DFT results

We ran r²SCAN on trigonal BaScPd2Ga2 in P-3m1, #164 and found that its real permittivity ε′ at 633 nm is -0.91 and its imaginary part of the dielectric function at 633 nm is 12.
We ran r²SCAN+rVV10 with HSE06 band edges on a Pb antisite on the Se site in rock salt lead monoselenide in Fm-3m, #225 (in the growth that favours it most) (remark: further charges may be stable) and found that its formation energy at the VBM for charge state +4 is 0.75 eV, its formation energy at the VBM for charge state +3 is 1.38 eV, its formation energy at the VBM for charge state +2 is 1.73 eV, its formation energy at the VBM for charge state +1 is 1.62 eV, its formation energy at the VBM for charge state 0 is 1.86 eV and its formation energy at the VBM for charge state -1 is 2.27 eV.
When monoclinic C16H32N2O9 in C2, #5 is calculated with r²SCAN+rVV10, the shear elastic modulus is 12.0 GPa, the elastic modulus (E) is 30.8 GPa, the ν is 0.28, the D_calc is 1.59 g/cm3, the bulk modulus −V(∂P/∂V) is 22.9 GPa and the universal elastic anisotropy index is 0.53.
We ran r²SCAN on cubic Co3Ru4Al in Im-3m, #229 and found that its bulk modulus B0 is 189 GPa.
When the (2 1 0) face of cubic ordered Mg0.25Cd0.75Se in P-43m, #215 (terminated by Cd (out of MgCd), with half a layer of Se, half a layer of Cd and 2 Se beneath, from the bulk band edges) is calculated with HSE06, the surface electron affinity χ is 4.13 eV.
We ran r²SCAN on Ba7Hf(BO3)6 in R-3 and found that its number of electrons in occupied 2p states per O atom is 5.1 and its occupied O 2p band centre relative to the VBM is -2.35 eV.
When monoclinic Ca2MnGeO6 in P2_1/c, #14 is calculated with r²SCAN+U, the mean Bader charge on calcium atoms is 1.60 e, the mean Bader charge on manganese atoms is 2.03 e, the mean Bader charge on germanium atoms is 2.55 e and the mean Bader charge on oxygen atoms is -1.30 e.
We ran PET-OMAD-S (machine-learned potential) on tetragonal CdPb4S5 in I4/mmm, #139 (+2% uniaxial strain along [100]) and found that its ΔE vs. the undeformed cell is 1.500 meV/atom and its uniaxial stress (tension positive) is 0.992 GPa.
When triclinic C19H13N3 in P-1, #2 is calculated with r²SCAN+rVV10 shifted to the HSE06 gap, the theoretical optical absorption onset relative to Eg is 0.05 eV, the direct absorption onset at α = 10 μm⁻¹ is 3.68 eV, the linear absorption coefficient (direct transitions, 589 nm) is 0.00 per μm and the maximum theoretical PV efficiency for a 0.5-micrometer-thick absorber (direct absorption only) is 0.6 %.
We ran r²SCAN+rVV10 on cubic SrZr3N4 in Pm-3m, #221 and found that its shear elastic modulus is 151 GPa and its elastic modulus (E) is 367 GPa.
When Mg2Pt3In in P-3m1 is calculated with r²SCAN, the imaginary part of the interband dielectric function at 0.5 eV is 72, the imaginary part of the interband dielectric function at 0.75 eV is 20, the imaginary part of the interband dielectric function at 1 eV is 9.7, the imaginary part of the interband dielectric function at 1.25 eV is 8.3, the imaginary part of the interband dielectric function at 1.5 eV is 9.2 and the imaginary part of the interband dielectric function at 2 eV is 9.8.
When the (0 1 0) face of monoclinic MnGa14SiAs16 in Cm, #8 is calculated with r²SCAN, the E_surf is 0.69 J m⁻².
When a neutral Ge antisite on the Bi site in rhombohedral GeBi2Se4 in R-3m, #166 (under +0.8% of biaxial strain in the (0001) plane (on the ordered crystal's own axes), 28-atom cell, from the pure elements) is calculated with MACE-MPA-0 (machine-learned potential) (remark: doubtful: it relaxed to a cell whose proportions differ from the given one's by over 8%), the defect formation energy is -0.35 eV.
We ran r²SCAN on Ba2YOsO6 in Fm-3m and found that its electron effective mass is 0.79 m₀.
When monoclinic La6IrRhO14 in C2/m, #12 is calculated with MACE-MPA-0 (machine-learned potential), the G_VRH is 50.94 GPa, the Young's modulus (Voigt–Reuss–Hill average) is 132.2 GPa, the max. Γ phonon freq. (computed cell) is 579.6 1/cm, the excess enthalpy over a mechanical mixture of Cmcm La3IrO7 and Cmcm La3RhO7 is -8.142 meV/atom, the VRH Poisson's ratio is 0.298 and the polycrystalline P-wave velocity is 5.040 km s⁻¹.
We ran r²SCAN on orthorhombic gallium(III) fluoride in Pnma, #62 and found that its hole effective mass along the b axis is 9.2 m₀, its hole effective mass along a is 9.4 m₀ and its c-axis hole effective mass is 13 m₀.